Computed values

Calculations on BeAl2C2 in Ibca with HSEsol yield a unit-cell volume (Z = 16) of 795.2 Å³. Calculations on La3Al15Ge5O37 in Cc with r2SCAN (remark: doubtful: the cell isn't fully relaxed) yield a conventional cell volume (Z = 4) of 2465 Å³. Calculations on intermetallic Fe3Pt2 in I4/mmm with PBEsol yield a volume of the unit cell (10 atoms) of 130.9 Å³. With rev-vdW-DF2, we obtain for tin(IV) sulfide in P-6m2 a unit cell volume (Z = 1) of 77.48 Å³. With r2SCAN, we obtain for Mg2CdZn3Se6 in P3m1 a volume of the unit cell (12 atoms) of 240.7 Å³. Calculations on Si3Ge3N8 in Pm with PET-OMat-S (machine-learned potential) yield a unit cell volume of 162.7 Å³ and a number of formula units Z of 1. With r2SCAN, we obtain for the ruthenium aluminum silicide Ru3Al2Si2 in I4/mmm a volume of the conventional unit cell (14 atoms) of 180.6 Å³. Calculations on Fe3Co2Ni in P-3m1 with PET-OMat-S (machine-learned potential) yield a conventional cell volume of 68.75 Å³, a number of formula units Z of 1 and a volume per atom of 11.46 Å³. With TM, we obtain for digallium triselenide in R-3c a volume of the conventional unit cell (hexagonal axes) of 638.1 Å³ and a number of atoms in the cell of 30. With r2SCAN, we obtain for CaNiGeN in P4/nmm a unit cell volume (8 atoms) of 117.6 Å³. Calculations on ZnHg3S2Se2 in Fmm2 with PBEsol yield a unit cell volume of 813.5 Å³ and a number of atoms in the cell of 32. With PBE, we obtain for the praseodymium nickel germanide PrNiGe in P6_3/mmc a unit cell volume of 125.2 Å³ and a number of atoms in the cell of 6.